## YCu$_2$ZnGa [Imm2]
r2SCAN meta-GGA results
hyperbolic bandwidth: 0.00 eV
average interband dielectric loss factor ε″ over the 800–2500 nm band: 32

## Ti$_3$Cr$_8$Al [R3m]
r2SCAN meta-GGA results
hyperbolic bandwidth: 0.00 eV
average interband dielectric loss factor ε″ over the 800–2500 nm band: 54

## Mg$_4$Pd$_2$InGa [P-6m2]
r2SCAN meta-GGA results
hyperbolic bandwidth: 0.25 eV
average interband dielectric loss factor ε″ over the 800–2500 nm band: 17

## Ba$_2$PdAu$_3$Sn$_4$ [P-4m2]
r2SCAN meta-GGA results
hyperbolic bandwidth: 0.00 eV
average interband dielectric loss factor ε″ over the 800–2500 nm band: 28

## MgCu5Ga7 [Imm2]
r2SCAN meta-GGA results
hyperbolic bandwidth: 0.00 eV
average interband dielectric loss factor ε″ over the 800–2500 nm band: 84

## Ba2Ag2Au [C2/m]
r2SCAN meta-GGA results
hyperbolic bandwidth: 0.00 eV
average interband dielectric loss factor ε″ over the 800–2500 nm band: 27

## Nb$_3$Mo$_2$Pd [P4/mmm]
r2SCAN meta-GGA results
hyperbolic bandwidth: 0.00 eV
average interband dielectric loss factor ε″ over the 800–2500 nm band: 56

## YAu$_2$Zn$_2$Ga [P-3m1]
r2SCAN meta-GGA results
hyperbolic bandwidth: 0.00 eV
average interband dielectric loss factor ε″ over the 800–2500 nm band: 55

## SrPdZn2Sn [Imm2]
r2SCAN meta-GGA results
hyperbolic bandwidth: 0.00 eV
average interband dielectric loss factor ε″ over the 800–2500 nm band: 27

## Ta$_3$NbFe$_2$ [P4/mmm]
r2SCAN meta-GGA results
hyperbolic bandwidth: 0.00 eV
average interband dielectric loss factor ε″ over the 800–2500 nm band: 56

## NiPd2Ga8 [C2/m]
r2SCAN meta-GGA results
hyperbolic bandwidth: 0.00 eV
average interband dielectric loss factor ε″ over the 800–2500 nm band: 56

## V$_5$Mo$_2$ [C2/m]
r2SCAN meta-GGA results
hyperbolic bandwidth: 0.00 eV
average interband dielectric loss factor ε″ over the 800–2500 nm band: 51